crystal	symmetry	case	method	result
Zr2Pd2Au	Cmcm	-	r²SCAN	mean net atomic charge of Zr from Bader analysis 1.72 e; mean net atomic charge of Pd from Bader analysis -0.97 e; mean net atomic charge of Au from Bader analysis -1.50 e
TiZnAl2	P4/mmm	(212) surface plane	r²SCAN	γ_surf 1.8 J m⁻²
Sr3InP3	Pnma	-	HSE06	calculated smallest direct band-gap energy Eg,dir 1.43 eV
ZrCo5Ga7	Imm2	-	r²SCAN	mean Zr Bader volume 14.5 Å3; mean Co Bader volume 12.5 Å3; mean Ga Bader volume 14.2 Å3
HfVPt2	Imma	-	LDA	calculated band gap Eg 0.0 eV
TaRh	P4/mmm	-	r²SCAN	reflection dip wavelength λ_dip 720 nm; reflectance at the dip 48 %
Ti6OS2	C2/m	-	r²SCAN	worst-axis resistivity scaling figure of merit ρ0 × λ 28.5 ×10⁻¹⁶ Ω m²
LaNbO4(110) [C2/c]/RuSb2(010) [Pnnm]	-	-	r2SCAN+rVV10	work of separation W_sep 0.39 J m⁻²; minimum interfacial distance 2.91 Å; dipole potential step across the interface -0.71 eV